Computed values

Calculations on V_N-C_B in c-boron nitride with HSE06 hybrid DFT (remark: C_B–v_N can rearrange into a lower defect; v_N can rearrange into a lower defect) yield a binding energy (positive if they attract) (C_B(+1) + v_N(+1) → C_B–v_N(+2)) of -0.09 eV, a binding energy (positive if they attract) (C_B(+1) + v_N(0) → C_B–v_N(+1)) of 2.01 eV and a binding energy (positive if they attract) (C_B(+1) + v_N(-1) → C_B–v_N(0)) of 2.97 eV.
With r2SCAN meta-GGA, we obtain for S_Si-In_Si in diamond cubic elemental silicon (Fd-3m, No. 227) a binding energy (positive if they attract) (In_Si(-1) + S_Si(+2) → In_Si–S_Si(+1)) of 1.72 eV and a binding energy (positive if they attract) (In_Si(-1) + S_Si(+1) → In_Si–S_Si(0)) of 1.32 eV.